Computed values

Task: estimate the r2SCAN meta-GGA result for orthorhombic Y₂(CN₂)NCl in Cmmm.
Answer: electron band mass 0.81 m_e